- Li2BeGeS4 (I-4): r²SCAN, averaged at 300 K, over all directions average hole effective mass 0.87 m_e
- Cu4Mo5O17 (P-1): r²SCAN, averaged at 300 K, over all directions average hole effective mass 7.01 m_e